Computed values

With HSE, we obtain for AmMo(PO4)2 (C2/m, monoclinic) a theoretical least direct gap of 1.92 eV.
Calculations on the La-Ni-Ga compound La2NiGa3 (Cm, monoclinic) with r²SCAN yield a mean Bader charge (La) of 1.33 e, a mean Bader charge (Ni) of -0.75 e and a mean Bader charge (Ga) of -0.63 e.